First-principles data

Q: What does PBEsol give for Al7PAs4Sb2 [R3m]?
A: The conventional cell volume (hexagonal axes) is 1016 Å³ and the number of formula units Z is 3.